HISS predicts that SrPtP2 (strontium platinum phosphide) in P2/m has a lowest ω_opt(Γ) (< 0 if imaginary) of 88.87 cm-1. r2SCAN predicts that Cu3Au-type Pt3Pb has a lowest ω_opt(Γ) (< 0 if imaginary) of 79.39 cm-1.